PET-OMAD-S (machine-learned potential) run on AlVPd₂ (space group P4/mmm) finished: lowest optical phonon at the zone centre (negative if imaginary) = 107.7 cm⁻¹
MACE-MPA-0 (machine-learned potential) run on NiCu₂Sn₂ (space group P6̄m2), +2.4% [11̄00]/[0001] shear strain finished: lowest optical phonon at the zone centre (negative if imaginary) = 68.40 cm⁻¹
SevenNet-0 (machine-learned potential) run on Hf₂Ru₆B (space group Fm3̄m) finished: lowest optical phonon at the zone centre (negative if imaginary) = 62.85 cm⁻¹
PBEsol run on LiYS2 (space group R3m) finished: lowest optical phonon at the zone centre (negative if imaginary) = 124.8 cm⁻¹, mean electronic relative permittivity = 6.045, long-wavelength refractive index (mean over directions) = 2.459, birefringence (extraordinary less ordinary index) = -0.185
r²SCAN run on Ba₂Pd (space group I4/mmm) finished: lowest optical phonon at the zone centre (negative if imaginary) = 28.26 cm⁻¹
HSE06 run on TiAuGa (space group F-43m) finished: lowest optical phonon at the zone centre (negative if imaginary) = 186.1 cm⁻¹
r2SCAN+D3(BJ) run on barium azide (space group Fddd) finished: lowest optical phonon at the zone centre (negative if imaginary) = 41.82 cm⁻¹, mean electronic relative permittivity = 2.887, long-wavelength refractive index (mean over directions) = 1.699
PET-MAD-S 1.6+D3(BJ) (machine-learned potential) run on MoBr₆ (space group P3̄1m), P = 4.5 GPa finished: lowest optical phonon at the zone centre (negative if imaginary) = 68.18 cm⁻¹
PET-OMat-S (machine-learned potential) run on Al3B2As5 (space group R3m), -1.2% biaxial strain in the (10-10) plane finished: lowest optical phonon at the zone centre (negative if imaginary) = 49.79 cm⁻¹
PET-OMAD-S (machine-learned potential) run on MgScPt₄Ge₂ (space group Amm2) finished: lowest optical phonon at the zone centre (negative if imaginary) = 63.83 cm⁻¹
PBEsol run on La₂Rh₂Ag (space group P2/m), (001) plane strained biaxially by +2.4%, remaining dimensions unchanged (remark: doubtful: it relaxed to a cell whose proportions differ from the given one's by over 8%) finished: lowest optical phonon at the zone centre (negative if imaginary) = 43.24 cm⁻¹
r²SCAN run on CsK2Rb2F5 (space group C2/m) finished: lowest optical phonon at the zone centre (negative if imaginary) = 47.89 cm⁻¹, mean electronic relative permittivity = 2.066, long-wavelength refractive index (mean over directions) = 1.438